Simulation summary

compound & space group & theory & unit cell volume (hexagonal axes, 27 atoms) [Å³] & volume per atom [Å³] \\
\hline
rhombohedral B6 Ta2 V1 & R-3m & PET-OMAD-S (machine-learned potential) & 233.2 & 8.637 \\